{"formula": "orthorhombic HfNbBi2", "sg": "#38", "xc": "r²SCAN+D4", "density [g/cm³]": 12.30, "energy above competing phases [meV/atom]": 77, "states at Fermi level [per eV per atom]": 0.40}